Crystal, Space group, System, Theory, Remark, Result
S4 Se6 Sn4 Ti1, #156, +0.75% biaxial strain in the (0001) plane, DFT (LDA), -, E_strained − E_unstrained 1.024 meV atom⁻¹; ⟨σ_∥⟩ (tension positive) 0.936 GPa
Sr4Ti3O10, I4/mmm, +1% biaxial strain in the (001) plane, PET-OMAD-S (machine-learned potential), -, E_strained − E_unstrained 2.359 meV atom⁻¹; ⟨σ_∥⟩ (tension positive) 3.014 GPa
Cd1 In1 Li1 Se3, #8, +3% biaxial strain in the (010) plane, MACE-MPA-0 (machine-learned potential), -, E_strained − E_unstrained 8.900 meV atom⁻¹; ⟨σ_∥⟩ (tension positive) 1.646 GPa
Ba1 I1 Pb1, #166, +1% uniaxial strain along [11-20], MACE-MPA-0+D3(BJ) (machine-learned potential), -, E_strained − E_unstrained 0.260 meV atom⁻¹; uniaxial stress (tension positive) 0.197 GPa
chalcopyrite MgSiAs2, -, -2% biaxial strain in the (110) plane, DFT-r2SCAN, -, E_strained − E_unstrained 6.485 meV atom⁻¹; ⟨σ_∥⟩ (tension positive) -2.183 GPa
wolframite NiWO4, -, "+2% biaxial strain in the (001) plane, other dimensions held", SevenNet-0 (machine-learned potential), not the ground state, E_strained − E_unstrained 8.038 meV atom⁻¹; ⟨σ_∥⟩ (tension positive) 5.547 GPa
Al3 B1 N4, #215, -0.5% biaxial strain in the (110) plane, DFT-PBEsol, -, E_strained − E_unstrained 0.750 meV atom⁻¹; ⟨σ_∥⟩ (tension positive) -2.616 GPa
B1 Co1 Ni1, #39, +0.75% biaxial strain in the (100) plane, PET-OMat-S (machine-learned potential), -, E_strained − E_unstrained 1.307 meV atom⁻¹; ⟨σ_∥⟩ (tension positive) 3.212 GPa
C1 Ge3 Si2 Sn2, #38, -1.5% uniaxial strain along [001], DFT-PBEsol, -, E_strained − E_unstrained 0.921 meV atom⁻¹; uniaxial stress (tension positive) -1.015 GPa
SiCl3, R-3, -2.4% biaxial strain in the (0001) plane, rev-vdW-DF2, -, E_strained − E_unstrained 3.404 meV atom⁻¹; ⟨σ_∥⟩ (tension positive) -0.695 GPa
Al8 Nb1 Ni2, #71, "+4.5% biaxial strain in the (100) plane, other dimensions held", PET-OMAD-S (machine-learned potential), -, E_strained − E_unstrained 42.98 meV atom⁻¹; ⟨σ_∥⟩ (tension positive) 9.430 GPa
Co2 Nb2 Ti1 W1, #107, +1.5% biaxial strain in the (001) plane, SevenNet-0 (machine-learned potential), -, E_strained − E_unstrained 2.605 meV atom⁻¹; ⟨σ_∥⟩ (tension positive) 1.933 GPa